TiFeSb in F-43m by r²SCAN → interband ε2 (3 eV) 18, interband ε2 (5 eV) 8.0
Sc3Ni8Ge in R3m by r²SCAN → interband ε2 (0.5 eV) 83, interband ε2 (0.75 eV) 37, interband ε2 (1 eV) 44, interband ε2 (1.25 eV) 43, interband ε2 (1.5 eV) 35, interband ε2 (2 eV) 23
Nd6Mg23C in Fm-3m by r²SCAN → interband ε2 (3 eV) 8.9, interband ε2 (5 eV) 2.7
Sc3Ni4Zn in R-3m by r²SCAN → interband ε2 (0.5 eV) 77, interband ε2 (0.75 eV) 28, interband ε2 (1 eV) 14, interband ε2 (1.25 eV) 12, interband ε2 (1.5 eV) 9.6, interband ε2 (2 eV) 9.9
CaLa7 in Fm-3m by r²SCAN → interband ε2 (0.5 eV) 161, interband ε2 (0.75 eV) 75, interband ε2 (1 eV) 47, interband ε2 (1.25 eV) 43, interband ε2 (1.5 eV) 32, interband ε2 (2 eV) 18
Ir3Zn4 in P6_3/m by r²SCAN → interband ε2 (3 eV) 16, interband ε2 (5 eV) 8.4
Ti5Au2C3 in R-3m by r²SCAN → interband ε2 (3 eV) 12, interband ε2 (5 eV) 11
Cu3Si in Pmm2 by r²SCAN → interband ε2 (3 eV) 12, interband ε2 (5 eV) 7.5